formula & space group & case & method & wave-like tunneling fraction of the lattice thermal conductivity at 300 K from the Boltzmann transport equation in r2SCAN with the mass of one element altered [%] & relative weight of four-phonon processes in the scattering of heat-conducting phonons at 300 K after changing the mass of one atomic species (r2SCAN Boltzmann transport) [%] & phonon MFP at 50% κ$_L$ accumulation at 300 K from the r2SCAN BTE with the atomic mass of one element modified [nm] & lattice thermal conductivity along the a axis at 300 K from the Boltzmann transport equation in r2SCAN with the atomic mass of one element changed [W/(m K)] & r2SCAN lattice thermal conductivity κ$_{lat}$ in the b direction at 300 K from the Boltzmann transport equation with one element's mass altered [W/(m K)] & κ$_{ph}$ ∥ c (300 K, phonon BTE, DFT-r2SCAN, modified mass for one element) [W/(m K)] \\
\hline
ZnIn$_2$GeN$_4$ & I-42m & temperature: 300, mass of: N, mass: 70.0 & Boltzmann equation in r²SCAN, with N's mass set to 70 & 0.56 & 5.9 & 99.1 & 27.70 & 27.70 & 27.31 \\
MgZn2P2 & P-3m1 & temperature: 300, mass of: Mg, mass: 40.1 & Boltzmann equation in r²SCAN+rVV10, with Mg's mass set to 40.1 & 6.00 & 12.0 & 19.5 & 4.20 & 4.20 & 2.97 \\
SnGe3O8 & P3221 & temperature: 300, mass of: Sn, mass: 28.1 & Boltzmann equation in r²SCAN, with Sn's mass set to 28.1 & 18.00 & 24.0 & 32.4 & 2.09 & 2.09 & 4.69 \\
pyrochlore Lu$_2$Sn$_2$O$_7$ & - & temperature: 300, mass of: Lu, mass: 44.0 & Boltzmann equation in r²SCAN, with Lu's mass set to 44 & 18.05 & 8.7 & 56.1 & 4.07 & 4.07 & 4.07 \\
SrY$_2$O$_4$ & Pnma & temperature: 300, mass of: Sr, mass: 40.1 & Boltzmann equation in r²SCAN, with Sr's mass set to 40.1 & 10.70 & 10.5 & 20.4 & 3.22 & 8.12 & 3.08 \\
AgAuO$_2$ & P2$_1$/c & temperature: 300, mass of: O, mass: 64.0 & Boltzmann equation in r²SCAN, with O's mass set to 64 & 3.46 & 19.1 & 10.4 & 4.72 & 3.91 & 5.60 \\